{"formula": "orthorhombic BaFeN3", "sg": "Cmcm, #63", "xc": "DFT (r2SCAN)", "volume of the unit cell (20 atoms) [Å³]": 303.4}
{"formula": "tetragonal CuIn2BiSe2", "sg": "I-4m2, #119", "xc": "hybrid DFT (HSE06)", "volume of the unit cell (Z = 2) [Å³]": 348.0}
{"formula": "rock-salt YN", "sg": "Fm-3m, #225", "xc": "DFT (PBEsol)", "volume of the unit cell [Å³]": 114.5, "number of atoms in the cell": 8}
{"formula": "cubic MnIrTe", "sg": "F-43m, #216", "xc": "DFT (r2SCAN)", "volume of the unit cell (12 atoms) [Å³]": 233.6}
{"formula": "orthorhombic Ca2MnO3", "sg": "Immm, #71", "xc": "DFT (r2SCAN)", "volume of the unit cell (12 atoms) [Å³]": 152.5, "volume per atom [Å³]": 12.71}
{"formula": "hexagonal Ta6ZrSiC4", "sg": "P-6m2, #187", "xc": "MACE-MPA-0 (machine-learned potential)", "volume of the unit cell [Å³]": 162.3, "number of formula units Z": 1}
{"formula": "CdMg5S6", "sg": "P3m1", "xc": "DFT (PBEsol)", "volume of the unit cell [Å³]": 274.9, "number of atoms in the cell": 12}
{"formula": "tetragonal Li2TlCl3", "sg": "P-4m2, #115", "xc": "DFT (PBEsol)", "volume of the unit cell (Z = 1) [Å³]": 134.6, "volume per atom [Å³]": 22.43}
{"formula": "cubic Rb2NbMnF6", "sg": "Fm-3m, #225", "xc": "MACE-MPA-0 (machine-learned potential)", "volume of the unit cell [Å³]": 695.2, "number of atoms in the cell": 40}
{"formula": "tetragonal PdCoPt3Ni3", "sg": "P-4m2, #115", "xc": "DFT (LDA)", "volume of the unit cell [Å³]": 100.1, "number of atoms in the cell": 8}
{"formula": "antifluorite Na2Se", "xc": "DFT (PBEsol)", "volume of the unit cell (12 atoms) [Å³]": 311.4}
{"formula": "triclinic C14H18BrNO3", "sg": "P-1, #2", "xc": "r2SCAN+rVV10", "volume of the unit cell (Z = 2) [Å³]": 702.3}
{"formula": "orthorhombic PtIr2TeSe5", "sg": "Pnma, #62", "xc": "DFT (r2SCAN)", "volume of the unit cell (36 atoms) [Å³]": 794.5, "volume per atom [Å³]": 22.07}
{"formula": "tetragonal MnAu2", "sg": "I4/mmm, #139", "xc": "DFT (LDA)", "volume of the unit cell (Z = 2) [Å³]": 94.22}
{"formula": "monoclinic NiCu6Sn", "sg": "C2/m, #12", "xc": "DFT (r2SCAN)", "volume of the unit cell [Å³]": 809.0, "number of formula units Z": 8}
{"formula": "monoclinic C5H5AgN2O4", "sg": "C2/c, #15", "xc": "r2SCAN+rVV10", "volume of the unit cell [Å³]": 1353, "number of atoms in the cell": 136}
{"formula": "triclinic Hf9C2N8", "sg": "P-1, #2", "xc": "DFT (r2SCAN)", "volume of the unit cell (Z = 1) [Å³]": 232.9, "volume per atom [Å³]": 12.26}
{"formula": "SrZrO3", "sg": "P4mm", "xc": "rigid-ion Morse (force field)", "remark": "doubtful", "volume of the unit cell [Å³]": 71.91, "number of atoms in the cell": 5, "volume per atom [Å³]": 14.38}
{"formula": "trigonal Sr2SF2", "sg": "P-3m1, #164", "xc": "r2SCAN+rVV10", "volume of the unit cell (5 atoms) [Å³]": 102.0, "volume per atom [Å³]": 20.41}
{"formula": "Ni2RhAl3", "sg": "P3m1", "xc": "r2SCAN+rVV10", "volume of the unit cell (6 atoms) [Å³]": 77.88, "volume per atom [Å³]": 12.98}
{"formula": "orthorhombic Nb2TiC3", "sg": "Immm, #71", "xc": "r2SCAN+SOC", "volume of the unit cell [Å³]": 130.8, "number of formula units Z": 2}
{"formula": "tetragonal Cu2BeSiTe4", "sg": "I-4, #82", "xc": "DFT (r2SCAN)", "volume of the unit cell [Å³]": 400.3, "number of atoms in the cell": 16}
{"formula": "cubic La3Cu3Sb4", "sg": "I-43d, #220", "xc": "DFT (r2SCAN)", "volume of the unit cell (40 atoms) [Å³]": 967.6}
{"formula": "Ca2HfSnO6", "sg": "I4/m", "xc": "MACE-MPA-0 (machine-learned potential)", "volume of the unit cell [Å³]": 262.0, "number of formula units Z": 2, "volume per atom [Å³]": 13.10}